Computed values

Calculations on interstitial B in amorphous Nb2O5 (mean over sites) with hybrid DFT (HSE06) (remark: this method failed its lab check; a learned potential made the glass; the carrier often lies away from the defect) yield a transition level above valence band (+3/+2) of 3.74 eV and a transition level below conduction band (+3/+2) of 0.57 eV. Calculations on the V_Cu defect in tetragonal CuMg2GaS4 [I-42m, No. 121] with r2SCAN with HSE06 band edges (remark: further charges may be stable) yield a transition level above valence band (0/-1) of 0.55 eV and a transition level below conduction band (0/-1) of 2.41 eV. With r2SCAN with HSE06 band edges, we obtain for the Y_Ba defect in orthorhombic Ba2Y(CO3)2F3 [Pbcn, No. 60] a transition level above valence band (+1/-1) of 5.49 eV, a transition level below conduction band (+1/-1) of 1.88 eV, a transition level above valence band (-1/-3) of 6.28 eV and a transition level below conduction band (-1/-3) of 1.09 eV. Calculations on the H_i defect in hexagonal copper(I) thiocyanate [P63mc, No. 186] with r2SCAN with HSE06 band edges yield a transition level above valence band (0/-1) of 1.17 eV and a transition level below conduction band (0/-1) of 2.03 eV. Calculations on the Zr_Lu defect in orthorhombic strontium lutetium oxide [Pnma, No. 62] (Wyckoff 4c, x = 0.08, y = 0.25, z = 0.89) with r2SCAN with HSE06 band edges (remark: further charges may be stable) yield a transition level above valence band (+1/0) of 4.62 eV and a transition level below conduction band (+1/0) of 0.68 eV. Calculations on the H_i defect in trigonal TlPt2Se3 [P-3m1, No. 164] with DD-RSH-CAM yield a transition level above valence band (+1/0) of 0.91 eV and a transition level below conduction band (+1/0) of 0.01 eV. With DFT (r2SCAN), we obtain for the V_O-V_O complex in orthorhombic disilicon dinitride oxide [Cmc21, No. 36] a transition level above valence band (+2/0) of 0.61 eV, a transition level above valence band (0/-1) of 4.48 eV and a transition level above valence band (-1/-2) of 5.24 eV. Calculations on the F_O defect in tetragonal Sr2TiO3F2 [P4/nmm, No. 129] (crystallographic site 4f, (x, y, z) = (0.75, 0.25, 0.29)) with r2SCAN with HSE06 band edges (remark: further charges may be stable) yield a transition level above valence band (+1/0) of 3.26 eV and a transition level below conduction band (+1/0) of 0.70 eV.